According to r2SCAN meta-GGA, CaPt2Sb2 (P2_1/m, #11) (remark: metallic, and in good metals electrons carry most of the heat) has a bulk over shear modulus of 5.34, a longitudinal sound speed of 3.52 km/s, a transverse sound speed of 1.36 km/s, a mean sound speed of 1.55 km/s, a Debye temperature of 162 K and a minimum lattice thermal conductivity of 0.43 W/(m K). According to r2SCAN meta-GGA, SrPtAu2In (Imm2, #44) has a plasma frequency of 5.14 eV, a rms Fermi velocity of 7.61 ×10⁵ m/s, a resistivity times mean free path of 15.0 ×10⁻¹⁶ Ω m², a lowest plasma frequency of 4.84 eV, a highest plasma frequency of 5.52 eV and a resistivity times mean free path along best axis of 12.7 ×10⁻¹⁶ Ω m².